First-principles data

hexagonal WC (P-6m2), dilute Cu solute by DFT (r2SCAN) => solution energy of Cu 4.23 eV, E_sol(Cu) at the solubility limit 4.23 eV, relaxation volume of the Cu solute -0.9 Å^3, heat of solution at saturation minus that from the element 0.00 eV